First-principles data

- MgS (R3m): hybrid DFT (HSE06) theoretical band gap 4.52 eV
- orthorhombic NiRhRuTa (Pmmm): DFT (r2SCAN) net spin moment (with spin-orbit coupling) 0.19 μB per formula unit
- YSi (Cmcm): DFT (r2SCAN) mean interband ε2 from 800 to 2500 nm 22
- Al2TiO5 (P-1): hybrid DFT (HSE06) theoretical least direct gap 4.82 eV
- monoclinic SSc6Se5 (C2/m): DFT (r2SCAN) energy of formation -1.88 eV/atom
- α-BaZn2As2 (Pnma), Ba vacancy, in the growth that favours it most: r2SCAN with HSE06 band edges formation energy with Fermi level in mid gap 0.00 eV
- Im-3m Cr(100) on P63mc CdBr2(0001) [4H polytype]: r2SCAN+rVV10 shortest distance across 2.63 Å, interface dipole -0.43 eV
- monoclinic As3B5InP3 (Cm), +4.5% shear deformation between [100] and [010]: DFT (PBEsol) theoretical band gap 0.00 eV
- tetragonal MgSe4SnZn (I-4), p-type carriers: HSE06+SOC highest power factor over relaxation time (300 K) 8.5 ×10¹⁰ W/(m K² s), highest power factor over relaxation time (600 K) 28 ×10¹⁰ W/(m K² s), highest power factor over relaxation time (900 K) 48 ×10¹⁰ W/(m K² s)
- monoclinic Au2Ba8Ge (Cm): DFT (r2SCAN) theoretical band gap with spin-orbit coupling 0.00 eV
- rhombohedral InO6RhSr3 (R-3c), 600 K: DFT (r2SCAN) lattice thermal conductivity 2.9 W/(m K), isotopically pure lattice thermal conductivity 2.9 W/(m K), lattice thermal conductivity in 100 nm grains 2.4 W/(m K), lattice thermal diffusivity 1.0 mm²/s, isochoric heat capacity 2.83 MJ/(m³ K), heat capacity weighted anharmonic linewidth percent of frequency 4.1
- monoclinic Mo4N8RuTi3 (Cm): HSE12 density of states within about 0.4 eV of the Fermi level 0.194 states/eV per atom
- Ca2Mg(BO3)2 (C2/m), (001) surface: DFT (r2SCAN) surface energy 0.73 J/m2
- orthorhombic N3NbP (Amm2): DFT (r2SCAN) (remark: metallic, and in good metals electrons carry most of the heat) bulk over shear modulus 2.62, longitudinal sound speed 8.81 km/s, transverse sound speed 4.43 km/s, mean sound speed 4.97 km/s, Debye temperature 616 K, minimum lattice thermal conductivity 1.7 W/(m K)
- monoclinic Ge2La6SeTe3 (C2/m): r2SCAN+rVV10 states at the Fermi level 0.37 per eV per atom
- monoclinic Br8CeK2Pb (P2/m): r2SCAN+rVV10 mean Bader charge (K) 0.85 e, mean Bader charge (Pb) 1.24 e, mean Bader charge (Ce) 2.06 e, mean Bader charge (Br) -0.62 e